Simulation summary

| Formula | Space group | System | Functional | Volume [A^3/atom] |
|---|---|---|---|---|
| BaCuPS4 | I-4 | - | r²SCAN+rVV10 | 26 |
| ordered Rb0.5K0.5O | C2/m | superlattice with 2/2 periodicity | DFT (r2SCAN) | 20 |